Measured properties

Hg (α) by measurement -> Sommerfeld coefficient 1.8 mJ/(mol K²)
LaSn3 by measurement -> Sommerfeld coefficient 12 mJ/(mol K²)
TaC by measurement -> Sommerfeld coefficient 3.2 mJ/(mol K²)
UPt3 (heavy fermion, low-temperature limit) by measurement -> Sommerfeld coefficient 448 mJ/(mol K²)
Cd by measurement -> Sommerfeld coefficient 0.67 mJ/(mol K²)
Y by measurement -> Sommerfeld coefficient 8.5 mJ/(mol K²)
Ti0.975Fe0.025 (α^m (martensitic, hexagonal), quenched) by measurement -> Sommerfeld coefficient 3.9 mJ/(mol K²)
Al (fcc) by measurement -> Sommerfeld coefficient 1.4 mJ/(mol K²)
TiH1.90 (fct) by measurement -> Sommerfeld coefficient 5.5 mJ/(mol K²)
Ni by measurement -> Sommerfeld coefficient 6.7 mJ/(mol K²)
CeCo3B2 by measurement -> Sommerfeld coefficient 9.7 mJ/(mol K²)
Tl by measurement -> Sommerfeld coefficient 1.6 mJ/(mol K²)
CrB2 by measurement -> Sommerfeld coefficient 14 mJ/(mol K²)
Ti by measurement -> Sommerfeld coefficient 3.6 mJ/(mol K²)
Fe (α) by measurement -> Sommerfeld coefficient 4.9 mJ/(mol K²)
LaNi5 (from data at 5-300 K) by measurement -> Sommerfeld coefficient 43 mJ/(mol K²)